DFT results

natrotantite (Na2Ta4O11), V_Ta, site 6b, x/a = 0, y/b = 0, z/c = 0 by r²SCAN with HSE06 band edges → charge-state transition level (0/−) referenced to the VBM 1.96 eV, charge-state transition level (0/−) under the CBM 3.06 eV, charge-state transition level (−/5−) referenced to the VBM 2.06 eV, charge-state transition level (−/5−) under the CBM 2.96 eV
RuAgCu2 [P3m1, trigonal] by DFT (PBEsol) → cell volume per atom 13 Å^3/atom
NaPSe3 [P-1, triclinic], (100) surface, thickness t = 11.8 Å by PBEsol+D3(BJ) → surface electron affinity (EA) 4.1 eV
Rb2NaBeF6 [Fm-3m, cubic] by r2SCAN meta-GGA (remark: without LO-TO splitting) → highest optical phonon frequency at Γ 436 cm^-1
Zn2PI [I-42d, tetragonal] by HSE06 hybrid DFT → computed minimum vertical gap between the valence and conduction bands 2.90 eV, computed Eg (with SOC) 2.74 eV, computed SOC-corrected minimum direct gap 2.74 eV
La2AgSi [Fm-3m, cubic] by MACE-MPA-0 (machine-learned potential) → bulk elastic modulus 53 GPa
Y2Fe17N3 [P63/mmc] by r2SCAN meta-GGA → zz component of the N electric-field-gradient tensor in its principal axis system -1.73 ×10²¹ V/m², electric field gradient asymmetry η at the nitrogen nucleus 0.09, magnitude of e²qQ/h at the N site 0.857 MHz, max. NQR freq. (N) 0.661 MHz
Zr2AgIn [P4/mmm, tetragonal] by r²SCAN+rVV10 → cell volume per atom 21 Å^3/atom